First-principles data

Task: estimate the r2SCAN+rVV10 result for AgBiPo2 [R-3m, no. 166].
Answer: volume of the unit cell (hexagonal axes) 372.5 Å³ and number of formula units Z 3

Task: estimate the r²SCAN result for francium lanthanum oxide (FrLaO2) [I-42d, no. 122].
Answer: volume of the unit cell (Z = 4) 433.4 Å³

Task: estimate the PBEsol result for yttrium silver selenide (YAgSe2) [P-42_1m, no. 113].
Answer: volume of the unit cell (8 atoms) 187.6 Å³

Task: estimate the r2SCAN+U result for CsNi(CO3)2 [C2/c, no. 15].
Answer: volume of the unit cell 543.2 Å³, number of formula units Z 4 and volume per atom 13.58 Å³

Q: What does r²SCAN give for silver titanium niobium oxide (AgTiNbO5) [P2_1/c, no. 14]?
A: The volume of the unit cell (32 atoms) is 436.5 Å³.

Task: estimate the r²SCAN result for Cr4SnS8 [F-43m].
Answer: volume of the unit cell (52 atoms) 1023 Å³

Task: estimate the r2SCAN+rVV10 result for CuFeC2O6 [R-3].
Answer: volume of the unit cell (hexagonal axes) 278.6 Å³, number of formula units Z 3 and volume per atom 9.286 Å³

Task: estimate the LDA result for NaGe3P3 [Pmc2_1, no. 26].
Answer: volume of the unit cell 298.9 Å³, number of formula units Z 2 and volume per atom 21.35 Å³

Q: What does r²SCAN give for intermetallic HfRhIrGa [I-4m2, no. 119]?
A: The volume of the unit cell is 123.5 Å³ and the number of atoms in the cell is 8.

Task: estimate the SevenNet-0 (machine-learned potential) result for Sr2LiO2Br [R-3m, no. 166].
Answer: volume of the unit cell (hexagonal axes) 412.4 Å³, number of formula units Z 3 and volume per atom 22.91 Å³

Q: What does PBEsol give for BaAg2SeTe [P3m1, no. 156]?
A: The volume of the unit cell (Z = 1) is 137.7 Å³.

Task: estimate the r²SCAN result for strontium manganese tungsten oxide (Sr2MnWO6) [P2_1/c, no. 14] (remark: not the ground state).
Answer: volume of the unit cell (20 atoms) 257.3 Å³ and volume per atom 12.87 Å³

Q: What does optB86b-vdW give for InSbSeS2 [P3m1, no. 156]?
A: The volume of the unit cell is 123.5 Å³ and the number of formula units Z is 1.

Q: What does r²SCAN give for intermetallic HfPt7 [Fm-3m, no. 225]?
A: The volume of the unit cell (32 atoms) is 503.0 Å³.

Task: estimate the PBE result for potassium bromide (K2Br3) [R-3c, no. 167].
Answer: volume of the unit cell (hexagonal axes) 1158 Å³, number of atoms in the cell 30 and volume per atom 38.60 Å³

Task: estimate the r2SCAN+rVV10 result for beryllium cadmium zinc arsenide (BeCd2ZnAs8) [C222, no. 21].
Answer: volume of the unit cell (24 atoms) 528.5 Å³